Calculated properties

MACE-MPA-0 (machine-learned potential) run on tetragonal Mg₂YIn₅O₂ (space group I4/mmm, No. 139) finished: volume of the conventional unit cell = 443.4 Å³, number of formula units Z = 2
HSE06 run on cubic PtAg₃ (space group Pm3̄m, No. 221) finished: volume of the conventional unit cell (4 atoms) = 67.39 Å³, volume per atom = 16.85 Å³
r²SCAN run on hexagonal NiSn (space group P6₃/mmc, No. 194) finished: volume of the conventional unit cell = 68.01 Å³, number of atoms in the cell = 4
PBEsol run on cubic Hf₃ZrCo₄Ni₄In₄ (space group P4̄3m, No. 215) finished: volume of the conventional unit cell = 236.6 Å³, number of atoms in the cell = 16
r²SCAN run on Heusler TiCo₂Mn (remark: doubtful) finished: volume of the conventional unit cell = 200.1 Å³, number of formula units Z = 4
PBEsol run on tetragonal ZrNi₂Si₂ (space group I4/mmm, No. 139) finished: volume of the conventional unit cell (Z = 2) = 134.2 Å³
r²SCAN run on tetragonal K₂BaTa₂O₇ (space group I4/mmm, No. 139) finished: volume of the conventional unit cell (Z = 2) = 353.3 Å³, volume per atom = 14.72 Å³
r²SCAN+rVV10 run on triclinic Tl₄Nb₂S₁₁ (space group P1̄, No. 2) finished: volume of the conventional unit cell (34 atoms) = 863.3 Å³
MACE-MPA-0 (machine-learned potential) run on V4Co3Os (space group Im-3m) finished: volume of the conventional unit cell (16 atoms) = 199.9 Å³
optB86b-vdW run on cubic Fr₂PdH₆ (space group Fm3̄m, No. 225) finished: volume of the conventional unit cell = 736.1 Å³, number of formula units Z = 4, volume per atom = 20.45 Å³
PBE run on orthorhombic GaAlPBi (space group Ima2, No. 46) finished: volume of the conventional unit cell (Z = 8) = 849.1 Å³
r²SCAN run on Mn3Zn3B (space group Fd-3m) finished: volume of the conventional unit cell = 1441 Å³, number of atoms in the cell = 112